First-principles data

Task: estimate the r²SCAN result for YAgS$_{2}$ in R3m, no. 160.
Answer: net magnetic moment 0.00 μB per formula unit

Task: estimate the r2SCAN+rVV10 result for Hg2CdZnS4 in I-42m.
Answer: total spin moment 0.00 μB per formula unit

Task: estimate the rev-vdW-DF2 result for chalcopyrite-type CuPN$_{2}$.
Answer: net magnetic moment 0.00 μB per formula unit

Q: What does r²SCAN give for Zr$_{5}$Ga$_{2}$Si in Cmcm, no. 63?
A: The magnetic moment is 0.00 μB/formula unit.

Task: estimate the r²SCAN result for infinite-layer SrCuO$_{2}$ in P4/mmm, no. 123.
Answer: magnetic moment 0.00 μB/formula unit

Task: estimate the HSE06 result for antifluorite K2ReBr6 in Fm-3m (remark: not the ground state).
Answer: magnetic moment 3.00 μB/formula unit

Task: estimate the PBE result for Ta3WOs4B2 in P4/mbm.
Answer: magnetic moment per formula unit 0.00 μB

Q: What does r²SCAN give for CaNiSi in Imm2, no. 44?
A: The total spin moment is 0.00 μB per formula unit.

Q: What does r2SCAN+rVV10 give for L12 CrPt$_{3}$ in Pm-3m, no. 221?
A: The net magnetic moment is 2.9 μB per formula unit.

Q: What does PBE+U give for AgNiCrF6 in No. 15?
A: The magnetic moment per formula unit is 0.00 μB.

Q: What does r2SCAN+rVV10 give for RbPCl6 in No. 166?
A: The net moment is 0.00 μB/formula unit.

Task: estimate the HSE06+D3 result for skippenite (Bi2TeSe2) in R-3m.
Answer: total magnetic moment per formula unit 0.00 μB

Task: estimate the HSE06 result for Ca5Mg4V6O24 in C2.
Answer: total magnetic moment 0.00 μB per formula unit

Task: estimate the HSE06+D3 result for MgCd$_{2}$ZnGe$_{4}$N$_{8}$ in Pc, no. 7.
Answer: net magnetic moment 0.00 μB per formula unit

Q: What does HSE06 give for cation-ordered orthorhombic zinc titanium nitride?
A: The net magnetic moment is 0.00 μB per formula unit.

Q: What does r²SCAN give for Fe$_{7}$P in Im-3m, no. 229?
A: The total magnetic moment is 18.53 μB per formula unit.

Q: What does r²SCAN give for LuBeAl$_{20}$B$_{41}$ in P-6, no. 174?
A: The magnetic moment is 0.00 μB/formula unit.

Task: estimate the HSE06 result for Ca2BiF7 in Fmm2.
Answer: total spin moment 0.00 μB/formula unit

Task: estimate the r2SCAN+rVV10 result for Cs$_{2}$GaTaSe$_{5}$ in C2, no. 5.
Answer: total magnetic moment per formula unit 0.00 μB

Q: What does PBEsol+SOC give for CoFe$_{2}$Si in Fm-3m, no. 225?
A: The net magnetic moment is 4.25 μB/formula unit.

Task: estimate the r²SCAN result for La$_{13}$Mn$_{2}$Cu$_{2}$Ag$_{2}$ in Immm, no. 71.
Answer: net moment 0.00 μB/formula unit

Task: estimate the PBE result for GdAu2In in Fm-3m.
Answer: magnetic moment 0.00 μB per formula unit

Q: What does r2SCAN+rVV10 give for Y$_{2}$GeTe$_{4}$ in Pnma, no. 62?
A: The magnetic moment is 0.00 μB per formula unit.

Task: estimate the r2SCAN+D3(BJ) result for CuOF in Pna2$_{1}$, no. 33.
Answer: net magnetic moment 0.50 μB per formula unit